BaCaTa<sub>2</sub>O<sub>7</sub> (space group Immm), holes | HSE06+SOC | highest power factor over relaxation time (300 K): 10 ×10¹⁰ W/(m K² s) | highest power factor over relaxation time (600 K): 15 ×10¹⁰ W/(m K² s) | highest power factor over relaxation time (900 K): 20 ×10¹⁰ W/(m K² s)
HfTiAg (space group P4/nmm) | r2SCAN meta-GGA | bulk modulus: 119 GPa